Simulation summary

- Ni2SnTe2 (nickel tin telluride) (P6_3/mmc, No. 194), nanosheet, layer count 2: r2SCAN+D3(BJ) cleavage energy 0.66 J m-2
- intermetallic MoNi4Pt4 (I4/mmm, No. 139): r2SCAN meta-GGA formation energy per atom -0.09 eV/atom